{"formula": "Ni9VSb2", "sg": "#123", "xc": "r2SCAN", "plasma frequency [eV]": 2.19, "rms Fermi velocity [×10⁵ m/s]": 2.08, "resistivity times mean free path [×10⁻¹⁶ Ω m²]": 24.5, "lowest plasma frequency [eV]": 1.41, "highest plasma frequency [eV]": 2.49, "resistivity times mean free path along best axis [×10⁻¹⁶ Ω m²]": 19.4}
{"formula": "FeNi2Na3O6", "sg": "#12", "xc": "r2SCAN+U", "electron density of states mass [m_e]": 3.6, "effective density of conduction states at 300 K [per cm³]": 1.7e+20, "distance to the next conduction band of its spin [eV]": 0.45, "hole mass [m_e]": 7.7, "hole density of states mass [m_e]": 10, "effective density of valence states at 300 K [per cm³]": 8.1e+20}